Calculated properties

Formula	Symmetry	System	Theory	Remark	Result
Ta2PdS6	C2/m	+1.5% biaxial strain in the (001) plane, other dimensions held	HSE06+D3(BJ)	-	computed smallest direct gap 0.874 eV
MoZr2N	Immm, No. 71	-	HSE06	without LO-TO splitting	ω_max(Γ) 734 1/cm